At the SevenNet-0 (machine-learned potential) level, orthorhombic Mg-Cd-Ni-Zn compound Mg₂CdNi₃Zn₂ (space group Immm, No. 71) shows a lowest zone-center optical phonon frequency (negative if imaginary) of 64.72 cm-1.

At the HSE06+SOC level, hole carriers in tetragonal barium hafnium sulfide (Ba₅Hf₄S₁₃) (space group I4/mmm, No. 139) shows a 300 K Seebeck coefficient when doped to 1e+18 carriers per cubic centimeter of 643 μV K⁻¹, a 300 K Seebeck coefficient when doped to 1e+19 carriers per cubic centimeter of 446 μV K⁻¹, a 300 K Seebeck coefficient when doped to 1e+20 carriers per cubic centimeter of 260 μV K⁻¹ and a 300 K Seebeck coefficient when doped to 1e+21 carriers per cubic centimeter of 83 μV K⁻¹.

At the PBEsol level, Na2MoF6 (space group P-31m) shows a magnetic moment per atom of 0.22 μ_B/atom.

At the r2SCAN with HSE06 band edges level, V_{O} in monoclinic Ba₂Ca(BO₃)₂ (space group C2/m, No. 12) (8j site at (0.02, 0.28, 0.27), most favorable growth conditions for the defect) shows a defect formation energy of the +2 charge state for EF at the valence band edge of -4.63 eV, a defect formation energy of the +1 charge state for EF at the valence band edge of -1.86 eV, a defect formation energy of the 0 charge state for EF at the valence band edge of 1.49 eV, a defect formation energy of the -1 charge state for EF at the valence band edge of 7.00 eV and a defect formation energy of the -2 charge state for EF at the valence band edge of 13.04 eV.

According to r2SCAN, orthorhombic Sc-Au-Sn compound Sc₃Au₂Sn (space group Cmmm, No. 65) has a bare conduction-electron plasma energy Ep of 3.90 eV, a smallest principal value of unscreened ħω_p of 3.72 eV, a lowest plasmon energy of 12.93 eV, a solar absorptance of an opaque sample of 47 %, a light transmittance τv of a 10 nm layer of 33 % and a spectral width of the hyperbolic regime of 0.00 eV.

At the r2SCAN+rVV10 level, orthorhombic AgGe₃Te₄ (space group Imm2, No. 44) shows a mean Bader charge on silver atoms of 0.18 e, a mean Bader charge on germanium atoms of 0.40 e and a mean Bader charge on tellurium atoms of -0.35 e.

At the r2SCAN+U+rVV10 shifted to the HSE06 gap level, monoclinic potassium iron bromide (KFe₂Br₈) (space group C2/m, No. 12) shows a refractive index extrapolated to infinite wavelength of 2.08, an optical dielectric constant of 4.31, a n at 589 nm of 2.12, a long-wavelength refractive-index anisotropy of 0.573, a birefringence at a wavelength of 589 nm of 0.725 and a lowest photon energy with direct absorption coefficient α_dir ≥ 1 μm⁻¹ of 1.50 eV.

At the r2SCAN level, orthorhombic Sc-Zn-Al compound Sc₂ZnAl (space group Cmmm, No. 65) shows a density of states N(E) averaged over approximately EF ± 0.4 eV of 0.571 states/eV per atom.

According to r2SCAN+SOC, hole carriers in tetragonal perovskite cesium strontium chloride has a maximum PF/τ at 300 K of 11 ×10¹⁰ W/(m K² s), a maximum PF/τ at 600 K of 18 ×10¹⁰ W/(m K² s) and a maximum PF/τ at 900 K of 19 ×10¹⁰ W/(m K² s).

According to r2SCAN shifted to the HSE06 gap, orthorhombic rubidium metatitanate (space group Cmcm, No. 63) has a lowest photon energy with direct absorption coefficient α_dir ≥ 1 μm⁻¹ of 5.26 eV, a calculated absorption onset relative to the band gap of 0.02 eV, a lowest photon energy with direct absorption coefficient α_dir ≥ 10 μm⁻¹ of 5.45 eV, an α_dir(589 nm) of 0.00 per μm and an ideal solar cell efficiency for a 0.5 μm thick absorber with direct absorption only of 0.0 %.

According to r2SCAN, trigonal Pd-Ni compound PdNi₂ (space group P-3m1, No. 164) has a magnetic moment per atom of 0.60 μ_B/atom.

According to r2SCAN+rVV10, Pt₂Si₃(0001) grown on diiridium phosphide (111) has a work of separation of 3.94 J/m^2, a shortest distance across the interface of 2.47 angstrom and a contact potential difference V_CPD of -0.653 eV.

According to r2SCAN, AuAsF6 (space group Ia-3) has a C11 of 59.2 GPa, a C12 of 31.6 GPa and a C44 of 1.8 GPa.

According to HSE06+SOC, electron carriers in trigonal lanthanum copper zinc phosphide (LaCuZnP₂) (space group P3m1, No. 156) has a 300 K Seebeck coefficient when doped to 1e+18 carriers per cubic centimeter of -478 μV K⁻¹, a 300 K Seebeck coefficient when doped to 1e+19 carriers per cubic centimeter of -283 μV K⁻¹, a 300 K Seebeck coefficient when doped to 1e+20 carriers per cubic centimeter of -114 μV K⁻¹ and a 300 K Seebeck coefficient when doped to 1e+21 carriers per cubic centimeter of -31 μV K⁻¹.

At the r2SCAN level, tetragonal titanium platinum bismuth antimonide (Ti₃Pt₄Bi₂Sb₂) (space group I-42m, No. 121) shows a single-axis rms displacement u_rms (Ti, 298 K) of 0.072 angstrom, a single-axis rms displacement u_rms (Pt, 298 K) of 0.073 angstrom, a single-axis rms displacement u_rms (Bi, 298 K) of 0.078 angstrom and a single-axis rms displacement u_rms (Sb, 298 K) of 0.073 angstrom.

At the r2SCANh level, luzonite-type In₀.₂₅Ga₀.₇₅P (space group P-43m, No. 215) shows a volume of 21.4 Å³/atom.

At the r2SCAN level, orthorhombic Y-Ni-Cu compound YNiCu₂ (space group Cmcm, No. 63) shows a mean Bader charge on yttrium atoms of 1.65 e, a mean Bader charge on nickel atoms of -0.63 e and a mean Bader charge on copper atoms of -0.51 e.

At the r2SCAN+rVV10 level, C12H13N3O6 (space group P21) shows a first-neighbor distance r(C–O) of 1.40 angstrom.

At the HSE06 level, Ca migration by the interstitial mechanism in TiO2 (rutile, charge +2) (remark: The test that the top is a first-order saddle didn't settle; In earlier runs, with structures that HSE06 relaxed itself, its barrier was 1.40 eV, so r2SCAN's may not suit this or the later methods; this method missed its lab check) shows a migration barrier along [0 0 1] of 1.30 eV.

At the HSE06 level, orthorhombic iron monoboride (space group Cmcm, No. 63) (under biaxial strain of +1.2% in the (001) plane) (remark: doubtful: the cells may be in different spin or electronic states, so their differences needn't come from the stated change) shows a lowest zone-center optical phonon frequency (negative if imaginary) of 91.88 cm-1.

According to r2SCAN, LiScIrSb (space group F-43m) has a volume of 16.5 Å³/atom.

According to PBEsol+SOC, cubic La-Ag-Zn compound LaAgZn₂ (space group F-43m, No. 216) has a heat of formation of -0.21 eV per atom.

At the HSE06 level, Li on Ga's site next to Li on Ga's site in wurtzite GaN (space group P63mc) (remark: the host may rearrange around Li_Ga–Li_Ga(0)) shows a binding energy (p-type limit, EF = Ev, energy released on pairing) of 1.70 eV and a binding energy (neutral defects, energy released on pairing) of 1.80 eV.

At the r2SCAN+rVV10 level, RaLuCuSe3 (space group Cmcm) shows an average Bader volume of Ra of 29.8 Å^3, an average Bader volume of Lu of 14.3 Å^3, an average Bader volume of Cu of 14.3 Å^3 and an average Bader volume of Se of 31.7 Å^3.